DFT results

Compound; Symmetry; Functional; Field gradient Vzz (Mn) [×10²¹ V/m²]; Field gradient's asymmetry (Mn); Quadrupole coupling size (Mn) [MHz]; Highest NQR line (Mn) [MHz]; Field gradient Vzz (Cu) [×10²¹ V/m²]; Field gradient's asymmetry (Cu)
CuMnZr6; #139; DFT-r2SCAN; 2.56; 0.00; 20.4; 6.12; -2.06; 0.00